With r²SCAN+rVV10, we obtain for La4CoSb2 [I4/mmm] a wavelength (dip in reflectance) of 500 nm and a reflectance (dip in reflectance) of 38 %.
Calculations on Pd3SbTe [Pmc21] with r2SCAN yield a wavelength (dip in reflectance) of 660 nm and a reflectance (dip in reflectance) of 56 %.
Calculations on Ba3PdIn3Sn2 [P-62m] with r2SCAN yield a wavelength (dip in reflectance) of 560 nm and a reflectance (dip in reflectance) of 48 %.
With r2SCAN, we obtain for Nb2Pd6Pt [C2/m] a wavelength (dip in reflectance) of 440 nm and a reflectance (dip in reflectance) of 57 %.